Simulation summary

compound	symmetry	functional	remark	result
Al2 Mo1 Ni1	Cmmm	HSE	-	theoretical E_g 0.00 eV
CaI2	Pbcn	diffusion Monte Carlo on cohesion (with LDA's fixed nodes, against r2SCAN)	-	DMC correction to the cohesive energy 0.04 eV atom⁻¹
Ba3ScRu2O9	P-3m1	r²SCAN	metallic, and in good metals electrons carry most of the heat	Pugh's ductility index (B/G) 1.68; longitudinal sound velocity v_L 6.70 km/s; sound velocity v_T (shear mode) 3.86 km/s; average acoustic velocity 4.28 km/s; Debye temperature 538 K; minimum lattice thermal conductivity 1.4 W/m·K
FeSeO4 (iron(II) selenate)	Pmn2_1	r2SCAN+U	-	average electron effective mass 0.47 m₀